DFT results

1. CrN2Ti (P3m1): DFT (r2SCAN) (remark: another spin order may be lower) total magnetization 2.78 μB per formula unit
2. CeBiSe2Cl2 (P4mm): LDA (VWN) (remark: another spin order may be lower) net magnetic moment 0.86 μB/formula unit
3. ScHf2V3Al3 (R-3m): DFT (r2SCAN) magnetic moment per formula unit 0.00 μB
4. O4TaTi (Pmn21): DFT (PBEsol) magnetic moment per formula unit 0.47 μB
5. Sr2YbNbO6 (P21/c): DFT (PBE) net moment 1.0 μB/formula unit
6. uranium trialuminide (Pm-3m): optB86b-vdW (remark: in its own antiferromagnetic order) magnetic moment 0.00 μB per formula unit
7. B6MnV (Cm): revTPSS (remark: another spin order may be lower) total spin moment 0.97 μB per formula unit
8. La2IrCu3 (Fmmm): DFT (r2SCAN) net magnetic moment 0.00 μB per formula unit
9. Ge3HoNi (Cmmm): DFT (r2SCAN) (remark: 4f moments left out) total magnetization 0.00 μB per formula unit
10. N6PaZr5 (C2/m): DFT (r2SCAN) magnetic moment 0.00 μB/formula unit
11. Ba2RhSe6Ta (P-3m1): r2SCAN+rVV10 total magnetic moment per formula unit 0.00 μ_B
12. CsAgF3 (I4/mcm): DFT (r2SCAN) total spin moment per formula unit 0.00 μB
13. AlCLi (Pnma): DFT (r2SCAN) total spin moment 0.00 μB/formula unit
14. PS3Sc4 (Pm-3m): DFT (r2SCAN) total magnetic moment per formula unit 0.00 μB
15. Ag16Hg8MnSe32Sn7 (Cm): r2SCAN+rVV10 total magnetic moment 3.04 μB/formula unit
16. Hf2O8TiV (Imm2): DFT (r2SCAN) (remark: another spin order may be lower) magnetic moment 1.00 μB/formula unit
17. La2Mo2O7 (I41/a): r2SCAN+U magnetic moment per formula unit 4.00 μB
18. Se5Ta (Cmcm): r2SCAN+rVV10 total magnetic moment 0.00 μB per formula unit
19. Heusler MnRh2Sn (Fm-3m): WC (remark: other calculations of this phase find no net moment) magnetic moment 4.72 μB/formula unit
20. B2HNiTi2 (Cmmm): DFT (PBE) magnetic moment per formula unit 0.00 μB
21. Al2GeNi9 (P4/mmm): DFT-LDA (remark: another spin order may be lower) magnetic moment 1.18 μB per formula unit
22. AuS4V2 (Imm2): DFT (r2SCAN) net moment 0.00 μB/formula unit
23. NbVB (Cmcm): DFT (r2SCAN) (remark: the magnetic order is undecided) total spin moment 0.00 μB/formula unit
24. I2Pb3Te2 (R-3m): r2SCAN+rVV10 magnetic moment 0.00 μB per formula unit
25. CrCs3Sc2Se6 (C2/m): r2SCAN+rVV10 total spin moment 3.0 μB per formula unit
26. B4BiHf2O12Tl (P-1): DFT (r2SCAN) total magnetic moment 0.00 μB/formula unit
27. Zr2Co2Au (Immm): DFT (r2SCAN) (remark: another spin order may be lower) magnetic moment 0.76 μB/formula unit
28. H4LaPd (Cmcm): DFT (PBEsol) total magnetic moment 0.00 μB/formula unit
29. CrMnRhZn (F-43m): DFT (r2SCAN) magnetic moment 0.22 μB per formula unit
30. rutile-type nickelous fluoride: DFT-LDA magnetic moment 0.00 μB/formula unit
31. B2CaCdO5 (P-1): DFT (r2SCAN) total spin moment per formula unit 0.00 μB
32. CsF6HfRb (Cc): DFT (r2SCAN) total spin moment 0.00 μB/formula unit